At the PET-OMAD-S (machine-learned potential) level, InGa3Al3P7 in R3m shows a unit-cell volume (hexagonal axes) of 881.2 Å³, a number of atoms in the cell of 42 and a volume per atom of 20.98 Å³.